Simulation summary

DFT (PBE) run on hexagonal molybdenum phosphide(11-20) surface, 9.6 Å film (remark: doubtful: it includes the strain energy of another functional's geometry) finished: surface energy = 2.46 J/m²
r2SCAN+rVV10 run on LaNi2Si2(112) surface [I4/mmm], no spin finished: surface energy = 1.66 J/m²
r2SCAN meta-GGA run on MgPd2Al2(01-11) surface [P-3m1] finished: surface energy = 1.19 J/m²
DFT (PBE) run on CsCl-type CaPd(111) surface finished: surface energy = 0.81 J/m²
r2SCAN meta-GGA run on ordered Mg0.25Zn0.75O(010) surface [Cm], 8.1 Å film finished: surface energy = 1.26 J/m²
MACE-MPA-0 (machine-learned potential) run on TiAl2 [Cmmm], (100) surface, 9.8 Å film finished: surface energy = 1.69 J/m²
r2SCAN+rVV10 run on W2TcSn(111) surface [Fm-3m], another cut (remark: perhaps lowered by a distortion) finished: surface energy = 2.14 J/m²
r2SCAN meta-GGA run on LaMgIn(21-30) surface [P6_3/mmc] finished: surface energy = 0.87 J/m²